We ran r2SCAN+rVV10 on AlGaBiSe$_4$ in P4/nnc, tetragonal (temperature: 300 K) and found that its lattice thermal conductivity κ$_L$ is 3.1 W/(m·K), its lattice thermal conductivity without isotope scattering is 3.2 W/(m·K), its κ$_L$ at 100 nm grain size is 1.8 W/(m·K), its lattice heat diffusivity is 2.2 mm²/s, its isochoric heat capacity Cv is 1.44 MJ/(m³ K) and its heat-capacity-weighted anharmonic phonon linewidth as a percentage of frequency is 1.1.
We ran r2SCAN+U on MnZn$_2$SbO$_6$ in P1, triclinic (temperature: 300 K) and found that its κ$_{ph}$ ∥ a is 6.4 W/(m·K), its phonon thermal conductivity along b is 5.7 W/(m·K) and its lattice thermal conductivity κ$_l$ in the c direction is 6.1 W/(m·K).
When Ge$_2$V$_2$O$_7$ in C2/c, monoclinic (temperature: 600 K) is calculated with r2SCAN+U, the lattice thermal conductivity κ$_L$ is 2.9 W/(m·K), the lattice thermal conductivity without isotope scattering is 2.9 W/(m·K), the κ$_L$ at 100 nm grain size is 2.3 W/(m·K), the lattice heat diffusivity is 1.0 mm²/s, the isochoric heat capacity Cv is 2.94 MJ/(m³ K) and the heat-capacity-weighted anharmonic phonon linewidth as a percentage of frequency is 4.9.
We ran r2SCAN+U on Mg$_2$MnP$_2$O$_8$ in P2$_1$/c, monoclinic (temperature: 600 K) and found that its lattice thermal conductivity κ$_L$ is 2.8 W/(m·K), its lattice thermal conductivity without isotope scattering is 2.8 W/(m·K), its κ$_L$ at 100 nm grain size is 2.4 W/(m·K), its lattice heat diffusivity is 0.97 mm²/s, its isochoric heat capacity Cv is 2.84 MJ/(m³ K) and its heat-capacity-weighted anharmonic phonon linewidth as a percentage of frequency is 4.0.
We ran DFT-r2SCAN on Eu$_2$H$_3$Br in P$\bar{3}$m1, trigonal (temperature: 300 K) and found that its κ$_{ph}$ ∥ a is 2.9 W/(m·K), its phonon thermal conductivity along b is 2.9 W/(m·K) and its lattice thermal conductivity κ$_l$ in the c direction is 2.5 W/(m·K).
We ran DFT-r2SCAN on ZnCu$_2$SiTeS$_3$ in Cm, monoclinic (temperature: 300 K) and found that its lattice thermal conductivity κ$_L$ is 5.6 W/(m·K), its lattice thermal conductivity without isotope scattering is 5.7 W/(m·K), its κ$_L$ at 100 nm grain size is 2.4 W/(m·K), its lattice heat diffusivity is 3.0 mm²/s, its isochoric heat capacity Cv is 1.88 MJ/(m³ K) and its heat-capacity-weighted anharmonic phonon linewidth as a percentage of frequency is 2.9.
We ran r2SCAN+U on Mn3O2F4 in P42/mnm (at 600 K) and found that its lattice thermal conductivity κ$_L$ is 4.1 W/(m·K), its lattice thermal conductivity without isotope scattering is 4.1 W/(m·K), its κ$_L$ at 100 nm grain size is 3.5 W/(m·K), its lattice heat diffusivity is 1.2 mm²/s, its isochoric heat capacity Cv is 3.31 MJ/(m³ K) and its heat-capacity-weighted anharmonic phonon linewidth as a percentage of frequency is 4.7.
When Sn$_2$NiFeNb$_2$ in I$\bar{4}$2d, tetragonal (temperature: 300 K) is calculated with DFT-r2SCAN, the lattice thermal conductivity κ$_L$ is 17 W/(m·K), the lattice thermal conductivity without isotope scattering is 17 W/(m·K), the κ$_L$ at 100 nm grain size is 10 W/(m·K), the lattice heat diffusivity is 7.8 mm²/s, the isochoric heat capacity Cv is 2.18 MJ/(m³ K) and the heat-capacity-weighted anharmonic phonon linewidth as a percentage of frequency is 0.61.
We ran DFT-r2SCAN on LaCaNaH$_6$ in P3, trigonal (temperature: 300 K) and found that its lattice thermal conductivity κ$_L$ is 2.1 W/(m·K), its lattice thermal conductivity without isotope scattering is 2.1 W/(m·K), its κ$_L$ at 100 nm grain size is 1.9 W/(m·K), its lattice heat diffusivity is 1.2 mm²/s, its isochoric heat capacity Cv is 1.74 MJ/(m³ K) and its heat-capacity-weighted anharmonic phonon linewidth as a percentage of frequency is 6.5.
We ran DFT-r2SCAN on beta-Na2S2 in P63/mmc (at 300 K) and found that its κ$_{ph}$ ∥ a is 2.2 W/(m·K), its phonon thermal conductivity along b is 2.2 W/(m·K) and its lattice thermal conductivity κ$_l$ in the c direction is 1.3 W/(m·K).
We ran DFT-r2SCAN on RhBaSbO$_6$ in P312, trigonal (temperature: 600 K) and found that its κ$_{ph}$ ∥ a is 2.9 W/(m·K), its phonon thermal conductivity along b is 2.9 W/(m·K) and its lattice thermal conductivity κ$_l$ in the c direction is 1.4 W/(m·K).
We ran DFT-r2SCAN on IrGaYO$_6$ in P$\bar{3}$1c, trigonal (temperature: 300 K) and found that its lattice thermal conductivity κ$_L$ is 7.1 W/(m·K), its lattice thermal conductivity without isotope scattering is 7.2 W/(m·K), its κ$_L$ at 100 nm grain size is 4.6 W/(m·K), its lattice heat diffusivity is 2.8 mm²/s, its isochoric heat capacity Cv is 2.59 MJ/(m³ K) and its heat-capacity-weighted anharmonic phonon linewidth as a percentage of frequency is 1.8.
We ran r2SCAN+rVV10 on CoS in C2/m, monoclinic (temperature: 300 K) and found that its lattice thermal conductivity κ$_L$ is 7.7 W/(m·K), its lattice thermal conductivity without isotope scattering is 7.7 W/(m·K), its κ$_L$ at 100 nm grain size is 5.4 W/(m·K), its lattice heat diffusivity is 3.5 mm²/s, its isochoric heat capacity Cv is 2.22 MJ/(m³ K) and its heat-capacity-weighted anharmonic phonon linewidth as a percentage of frequency is 1.8.
When Ca2FeN2 in C2/m (at 600 K) is calculated with DFT-r2SCAN, the κ$_{ph}$ ∥ a is 4.7 W/(m·K), the phonon thermal conductivity along b is 4.8 W/(m·K) and the lattice thermal conductivity κ$_l$ in the c direction is 3.8 W/(m·K).
When CuGaTeS in I212121 (at 300 K) is calculated with DFT-r2SCAN, the κ$_{ph}$ ∥ a is 5.5 W/(m·K), the phonon thermal conductivity along b is 5.7 W/(m·K) and the lattice thermal conductivity κ$_l$ in the c direction is 5.3 W/(m·K).
We ran r2SCAN+U on MnGa2O4 in Fd-3m (at 600 K) and found that its lattice thermal conductivity κ$_L$ is 7.4 W/(m·K), its lattice thermal conductivity without isotope scattering is 7.4 W/(m·K), its κ$_L$ at 100 nm grain size is 4.8 W/(m·K), its lattice heat diffusivity is 2.1 mm²/s, its isochoric heat capacity Cv is 3.57 MJ/(m³ K) and its heat-capacity-weighted anharmonic phonon linewidth as a percentage of frequency is 4.2.